Simulation summary

[r2SCAN+D3(BJ)] P (space group Cmce): unit cell volume (8 atoms) = 155.1 Å³
[r2SCAN] Li2FeSi5O12 (space group C2): volume of the unit cell (40 atoms) = 395.6 Å³, volume per atom = 9.890 Å³
[vdW-DF-cx] β-cristobalite SiO2 (space group I-42d): unit cell volume = 173.2 Å³, number of formula units Z = 4
[HSE06] Na4Ag4GaAl7O16 (space group P1): unit-cell volume (32 atoms) = 407.4 Å³
[r2SCAN] Sc2MnNi3 (space group P63/mmc): volume of the conventional unit cell = 170.3 Å³, number of atoms in the cell = 12
[r2SCAN] NaCl-type SnP: unit cell volume = 171.1 Å³, number of atoms in the cell = 8
[r2SCAN+rVV10] Hf28N29 (space group R-3m): unit cell volume (hexagonal axes) = 1997 Å³, number of formula units Z = 3, volume per atom = 11.68 Å³
[PBE] Sr2TiSnO6 (space group Fm-3m): volume of the unit cell (Z = 4) = 522.4 Å³, volume per atom = 13.06 Å³
[r2SCAN] HoMnSi (space group Pnma): unit cell volume = 224.6 Å³, number of atoms in the cell = 12, volume per atom = 18.72 Å³
[SevenNet-0 (machine-learned potential)] Ca2LiO2Br (space group R-3m): volume of the unit cell (hexagonal axes, 18 atoms) = 350.2 Å³, volume per atom = 19.46 Å³
[r2SCAN] MgAu5Te (space group P4/mmm): volume of the unit cell = 140.0 Å³, number of formula units Z = 1
[r2SCAN] Sr2LuNbO6 double perovskite: unit cell volume (20 atoms) = 275.3 Å³
[BLYP] AgGaOS (space group R3m): unit cell volume (hexagonal axes, 12 atoms) = 191.8 Å³
[PBE] CdSn3Te4 (space group Pm-3m): unit-cell volume (8 atoms) = 254.2 Å³, volume per atom = 31.77 Å³
[PBEsol] Ba3Hf2PbO9 (space group P-3m1): volume of the conventional unit cell = 221.2 Å³, number of formula units Z = 1
[PBEsol] In4GaPAs4 (space group Imm2): unit cell volume = 529.1 Å³, number of atoms in the cell = 20